DFT results

| compound | symmetry | theory | result |
|---|---|---|---|
| orthorhombic Si6TiW2 | C222 | r²SCAN | absorptive part of the interband relative permittivity at 0.5 eV 29; absorptive part of the interband relative permittivity at 0.75 eV 29; absorptive part of the interband relative permittivity at 1 eV 14; absorptive part of the interband relative permittivity at 1.25 eV 8.9; absorptive part of the interband relative permittivity at 1.5 eV 11; absorptive part of the interband relative permittivity at 2 eV 21 |
| orthorhombic Ge2PdTb | Immm | r²SCAN | absorptive part of the interband relative permittivity at 3 eV 14; absorptive part of the interband relative permittivity at 5 eV 9.3 |
| hexagonal BGa2Zr6 | P-62m | r²SCAN | absorptive part of the interband relative permittivity at 0.5 eV 50; absorptive part of the interband relative permittivity at 0.75 eV 24; absorptive part of the interband relative permittivity at 1 eV 18; absorptive part of the interband relative permittivity at 1.25 eV 26; absorptive part of the interband relative permittivity at 1.5 eV 31; absorptive part of the interband relative permittivity at 2 eV 17 |
| tetragonal AlCa2P3Pt7 | I-4m2 | r²SCAN | absorptive part of the interband relative permittivity at 3 eV 11; absorptive part of the interband relative permittivity at 5 eV 7.3 |
| orthorhombic Cu4Ge4Tm3 | Immm | r²SCAN | absorptive part of the interband relative permittivity at 0.5 eV 38; absorptive part of the interband relative permittivity at 0.75 eV 22; absorptive part of the interband relative permittivity at 1 eV 14; absorptive part of the interband relative permittivity at 1.25 eV 14; absorptive part of the interband relative permittivity at 1.5 eV 14; absorptive part of the interband relative permittivity at 2 eV 18 |
| tetragonal BaNi2P4 | I4/mmm | r²SCAN | absorptive part of the interband relative permittivity at 3 eV 10; absorptive part of the interband relative permittivity at 5 eV 6.3 |
| hexagonal Laves phase Be2Mo | - | r²SCAN | absorptive part of the interband relative permittivity at 3 eV 20; absorptive part of the interband relative permittivity at 5 eV 7.9 |
| ScMg2Zn | Cmcm | r²SCAN | absorptive part of the interband relative permittivity at 0.5 eV 75; absorptive part of the interband relative permittivity at 0.75 eV 39; absorptive part of the interband relative permittivity at 1 eV 28; absorptive part of the interband relative permittivity at 1.25 eV 24; absorptive part of the interband relative permittivity at 1.5 eV 23; absorptive part of the interband relative permittivity at 2 eV 18 |